Cd on AlAs(001) by r²SCAN -> interfacial energy 0.65 J/m2
LaAgO3 (Pbcm) by HSE06 -> computed band gap E_g 2.74 eV
Tl2Ca2N (P-3m1) by r²SCAN -> colour parameter L* 81, CIELAB red-green coordinate a* -4, CIELAB b* (+ yellow, − blue) 1, chroma C* 4
Re2AgO8 (P-1) by r²SCAN+rVV10 -> average QTAIM atomic volume of Ag 14.7 Å³, average QTAIM atomic volume of Re 12.0 Å³, average QTAIM atomic volume of O 16.8 Å³
AgRu5Sc6(001) (Immm), 20.2 Å slab by PBEsol -> surface energy 2.18 J/m2
LaLi2KBr6 (R3) by r²SCAN -> r²SCAN energy gap without spin-orbit interaction 4.16 eV
Ru2FeSi (Fm-3m), Si 2p core level, reference: silicon, in space group 227 by r²SCAN -> binding energy below the Fermi energy 99.62 eV, binding energy shift ΔE_B 0.83 eV, core-level shift in the initial-state approximation 0.90 eV, final-state contribution to the CLS -0.07 eV
AgCuSb (F-43m) by r²SCAN -> imaginary part of the dielectric constant due to interband transitions at 0.5 eV 18, imaginary part of the dielectric constant due to interband transitions at 0.75 eV 25, imaginary part of the dielectric constant due to interband transitions at 1 eV 18, imaginary part of the dielectric constant due to interband transitions at 1.25 eV 6.6, imaginary part of the dielectric constant due to interband transitions at 1.5 eV 3.3, imaginary part of the dielectric constant due to interband transitions at 2 eV 1.3
MoWTa2N4 (Amm2) by HSE06 -> computed band gap E_g 0.00 eV
SiC2N4 (Pn-3m), Au incorporated on the Si sublattice (AuSi), 1 out of 8 by vdW-DF2 -> net spin magnetic moment per cell 3 μB, maximum site-projected spin moment 0.774 μB
SrAg2Se2 (I4/mmm) by r²SCAN -> elastic stiffness constant C11 100 GPa, elastic stiffness constant C12 31.3 GPa, elastic stiffness constant C13 35.6 GPa, elastic stiffness constant C33 104 GPa, elastic stiffness constant C44 8.6 GPa, elastic stiffness constant C66 22.5 GPa
Sr2Ag3ZnIn4 (P-4m2) by r²SCAN -> width of the photon-energy range with hyperbolic dispersion 0.00 eV, average interband ε₂ between 800 and 2500 nm 31
Fr2K4I4BrCl (Cm) by rSCAN (remark: doubtful) -> directional harmonic mean hole mass ⟨1/m_h*⟩⁻¹ 1.926 mₑ
NiCaP2O7 (P-1) by r²SCAN+U -> formation energy relative to the convex hull 6 meV/atom, mass per unit volume 3.65 g/cc
Ac2NdNa3Se6 (C2/m) by r²SCAN+rVV10 -> formation energy -1.98 eV/atom
GaPtTi4 (I422) by PBEsol -> volume per atom 16.2 A^3/atom